Computed values

Sn₂Cd₂AsSb₃ (#5) by mBJ (remark: doubtful: so small a gap may close between the k-points) => calculated band gap 0.1 eV
La2Be2O5 (C2/c), at 600 K by r²SCAN => phonon thermal conductivity along the a axis 1.9 W m-1 K-1, b-axis lattice thermal conductivity 1.8 W m-1 K-1, phonon thermal conductivity parallel to c 1.9 W m-1 K-1
ScBa₂SbO₆ (#225) by r2SCAN with HSE06 band edges => p-type doping limit above the VBM 0.65 eV, E_C − E_F at the n-type dopability limit 1.60 eV
hafnium titanium oxide HfTi₃O₅ (#5) by r2SCAN+U => calculated band gap 0.0 eV
silver rhodium fluoride AgRhF₄ (#14), hole transport by r2SCAN + spin-orbit coupling (remark: The undoped crystal's own electrons and holes change the coefficient by 10 μV/K or more up to 10¹⁸ per cm³ at 600 K and up to 10¹⁹ at 900 K, and the second set's often at heavier doping and lower temperature too. Those values hang on the gap, and on giving electrons and holes the same relaxation time. r2SCAN usually makes a gap too narrow. HSE06 gives these bands a gap of 2.27 eV) => thermopower at 300 K for a doping level of 1e+18 cm⁻³ 630 μV K⁻¹, thermopower at 300 K for a doping level of 1e+19 cm⁻³ 432 μV K⁻¹, thermopower at 300 K for a doping level of 1e+20 cm⁻³ 239 μV K⁻¹, thermopower at 300 K for a doping level of 1e+21 cm⁻³ 84 μV K⁻¹
I4/mmm TiH2(101) on Pbam PbZrO3(100) by r2SCAN+rVV10 with HSE06 band edges (remark: this method failed a lab check: a barrier's change between two metals on one substrate) => n-type SBH 1.36 eV, p-type SBH 2.18 eV
CdZn3TeSSe2 (Amm2) by r²SCAN => effective mass of electrons 0.13 m_e
FeH2Br5 (P21/m) by r2SCAN+U+rVV10 shifted to the HSE06 gap => calculated optical absorption onset relative to E_g 0.07 eV, lowest photon energy with direct absorption coefficient α_dir ≥ 10 μm⁻¹ 2.90 eV, direct absorption coefficient at 589 nm 0.00 per μm, theoretical maximum power conversion efficiency of a 0.5 μm thick solar cell from direct absorption 10.0 %